Simulation summary

Q: What does LDA give for cubic BaCl2 (Fm-3m, cubic)?
A: The cell volume (12 atoms) is 363.4 Å³.

Q: What does GGA-PBE give for WMo (P4/mmm, tetragonal)?
A: The cell volume is 95.60 Å³, the number of formula units Z is 3 and the volume per atom is 15.93 Å³.

Task: estimate the r²SCAN result for Ba2HgBi2 (Ibam, orthorhombic).
Answer: cell volume 806.6 Å³ and number of formula units Z 4

Task: estimate the PET-OMat-S+D3(BJ) (machine-learned potential) result for MgB2S4 (I4/m, tetragonal).
Answer: cell volume 230.5 Å³ and number of atoms in the cell 14

Q: What does TM give for LaMoGeN (P4/nmm, tetragonal)?
A: The cell volume is 139.6 Å³, the number of formula units Z is 2 and the volume per atom is 17.45 Å³.

Q: What does GGA-PBE give for Cu6S3SeTe2 (P3m1)?
A: The cell volume is 246.5 Å³ and the number of atoms in the cell is 12.

Q: What does r²SCAN give for Ag2BiSbS4 (R-3m, rhombohedral)?
A: The cell volume (hexagonal axes, 24 atoms) is 522.0 Å³.

Q: What does r²SCAN give for PbOsO3 (Fd-3m)?
A: The cell volume is 1106 Å³ and the number of formula units Z is 16.